When K2Zr(IO3)6 [R-3, #148] is calculated with r²SCAN, the CV at 50 K is 143 J/(mol K), the CV at 100 K is 286 J/(mol K), the CV at 200 K is 443 J/(mol K), the CV at 298 K is 526 J/(mol K), the CV at 600 K is 624 J/(mol K) and the CV at 1000 K is 653 J/(mol K).
We ran r²SCAN on Ba2La3Si3O12F [P63/m] and found that its CV at 50 K is 84 J/(mol K), its CV at 100 K is 195 J/(mol K), its CV at 200 K is 321 J/(mol K), its CV at 298 K is 391 J/(mol K), its CV at 600 K is 477 J/(mol K) and its CV at 1000 K is 504 J/(mol K).
We ran r2SCAN+U on Mg2CoNb2O8 [C2/c, #15] and found that its CV at 50 K is 23 J/(mol K), its CV at 100 K is 86 J/(mol K), its CV at 200 K is 187 J/(mol K), its CV at 298 K is 242 J/(mol K), its CV at 600 K is 299 J/(mol K) and its CV at 1000 K is 315 J/(mol K).
When Bi6O8S [R-3] is calculated with r²SCAN, the CV at 50 K is 111 J/(mol K), the CV at 100 K is 190 J/(mol K), the CV at 200 K is 279 J/(mol K), the CV at 298 K is 320 J/(mol K), the CV at 600 K is 358 J/(mol K) and the CV at 1000 K is 368 J/(mol K).